{"formula": "LiAgB2S5", "sg": "C2221", "case": "element: Li", "xc": "PBEsol, harmonic", "upper bound over lower bound of the lowest phononic bandgap from DFT-PBEsol (taken as 1 without a gap)": 1.09, "PBEsol zero-point energy [meV/atom]": 59.4, "S_vib (298 K, PBEsol) [J/(mol K)]": 243.9, "constant-volume heat capacity at 298 K (PBEsol, harmonic approximation) [J/(mol K)]": 178.2, "mean vibration frequency ⟨ω⟩ of lithium atoms with the PBEsol functional [cm^-1]": 243, "one-dimensional root mean square displacement of lithium atoms at 298 K (PBEsol) [Å]": 0.190}
{"formula": "NbSiSb", "sg": "P4/nmm, tetragonal", "case": "element: Sb", "xc": "PBEsol, harmonic", "upper bound over lower bound of the lowest phononic bandgap from DFT-PBEsol (taken as 1 without a gap)": 1, "PBEsol zero-point energy [meV/atom]": 41.5, "S_vib (298 K, PBEsol) [J/(mol K)]": 79.5, "mean vibration frequency ⟨ω⟩ of antimony atoms with the PBEsol functional [cm^-1]": 149, "PBEsol ⟨F⟩ of Sb [N/m]": 173, "one-dimensional root mean square displacement of antimony atoms at 0 K (PBEsol) [Å]": 0.0321}
{"formula": "Tc2TiSb", "sg": "Fm-3m, cubic", "case": "element: Sb", "xc": "PBEsol, harmonic", "upper bound over lower bound of the lowest phononic bandgap from DFT-PBEsol (taken as 1 without a gap)": 1, "PBEsol zero-point energy [meV/atom]": 35.5, "S_vib (298 K, PBEsol) [J/(mol K)]": 116.0, "constant-volume heat capacity at 298 K (PBEsol, harmonic approximation) [J/(mol K)]": 92.4, "mean vibration frequency ⟨ω⟩ of antimony atoms with the PBEsol functional [cm^-1]": 167, "one-dimensional root mean square displacement of antimony atoms at 298 K (PBEsol) [Å]": 0.058}
{"formula": "InCu2La", "sg": "Fm-3m, cubic", "xc": "PBEsol, harmonic", "upper bound over lower bound of the lowest phononic bandgap from DFT-PBEsol (taken as 1 without a gap)": 1.21, "PBEsol zero-point energy [meV/atom]": 18.7, "S_vib (298 K, PBEsol) [J/(mol K)]": 181.6, "constant-volume heat capacity at 298 K (PBEsol, harmonic approximation) [J/(mol K)]": 97.6}